Calculated properties

- MoW3S3Se5 (P3m1): PBE+D3(BJ) volume of the conventional unit cell 226.6 Å³, number of formula units Z 1, volume per atom 18.88 Å³
- NaCuMn2O6 (P63/mcm): r2SCAN meta-GGA volume of the conventional unit cell (Z = 2) 240.0 Å³, volume per atom 12.00 Å³
- SnPbSbH (Amm2): rev-vdW-DF2 volume of the conventional unit cell 186.5 Å³, number of atoms in the cell 8, volume per atom 23.31 Å³
- Cs2LiGaI6 (P4/mmm): DFT (PBEsol) cell volume (Z = 1) 382.8 Å³
- Rh3FeO6 (R3): r2SCAN+U unit cell volume (hexagonal axes) 315.3 Å³, number of formula units Z 3
- Sn6Ge2TeSe7 (I4/mmm): r2SCAN meta-GGA volume of the conventional unit cell 852.6 Å³, number of formula units Z 2
- zinc-blende AlAs (F-43m): r2SCAN meta-GGA conventional cell volume (8 atoms) 183.6 Å³
- AlMo4Mg (C2/m): PET-OMat-S (machine-learned potential) unit cell volume 195.1 Å³, number of formula units Z 2
- HgCdSSe (Pmm2): PET-MAD-S 1.6 (machine-learned potential) unit cell volume (4 atoms) 110.0 Å³
- Li2SnWO6 (P4/m): PET-MAD-S 1.6 (machine-learned potential) unit-cell volume 112.6 Å³, number of atoms in the cell 10
- BiY6Se5 (C2/m): r2SCAN meta-GGA conventional cell volume (Z = 2) 604.0 Å³
- TiZn3 (P63/mmc): PET-OMAD-S (machine-learned potential) volume of the conventional unit cell 113.2 Å³, number of formula units Z 2
- SnCuF6 (P-1): r2SCAN meta-GGA cell volume V (8 atoms) 105.0 Å³, volume per atom 13.13 Å³
- Sn4GeS5 (R-3m): MACE-MPA-0 (machine-learned potential) cell volume (hexagonal axes) 722.6 Å³, number of formula units Z 3
- SrAl2TiO6 (P4/mmm): MACE-MPA-0 (machine-learned potential) volume of the conventional unit cell 101.3 Å³, number of atoms in the cell 10
- AlCu2Ti (Fm-3m): optB88-vdW cell volume (Z = 4) 221.1 Å³, volume per atom 13.82 Å³
- RbNa2Au3BiSb (R3m): DFT-LDA conventional cell volume (hexagonal axes, 24 atoms) 606.6 Å³
- Rb3TeF (Pm-3m): r2SCAN meta-GGA unit cell volume 168.6 Å³, number of formula units Z 1, volume per atom 33.71 Å³
- titanium (Fm-3m): TPSS conventional cell volume (4 atoms) 67.93 Å³
- TaWMoSe6 (Cm): rVV10 conventional cell volume (Z = 2) 390.8 Å³
- AlNiLa (P-62m): DFT (PBEsol) unit cell volume 174.1 Å³, number of formula units Z 3
- ReTaHf2 (Fm-3m): r2SCAN+rVV10 conventional cell volume 294.7 Å³, number of atoms in the cell 16
- AlGaNAs (Cc): vdW-DF unit cell volume 275.3 Å³, number of formula units Z 4
- PtCeBa2O6 (Fm-3m): r2SCAN meta-GGA unit cell volume 600.4 Å³, number of atoms in the cell 40
- La16OTe31 (Cm): r2SCAN meta-GGA unit cell volume 3130 Å³, number of atoms in the cell 96
- Mo3TiC2N2 (I4/mmm): r2SCAN meta-GGA cell volume (16 atoms) 161.3 Å³, volume per atom 10.08 Å³
- Ag2BeSiC2 (P-6m2): r2SCAN+rVV10 unit-cell volume 76.35 Å³, number of atoms in the cell 6
- SnSrSe2 (Cm): r2SCAN meta-GGA unit cell volume (8 atoms) 240.8 Å³
- Zn6S4SeTe (P3m1): Stillinger-Weber (force field) volume of the unit cell (Z = 1) 264.3 Å³
- Al3RhZr3Ge2 (P-62m): PET-OMat-S (machine-learned potential) unit cell volume (Z = 1) 158.1 Å³, volume per atom 17.56 Å³
- C18H10Te4 (P-1): PET-OMat-S+D3(BJ) (machine-learned potential) unit cell volume 400.2 Å³, number of formula units Z 1
- Al2Zn2Ti3 (Cmmm): r2SCAN meta-GGA cell volume V 217.6 Å³, number of atoms in the cell 14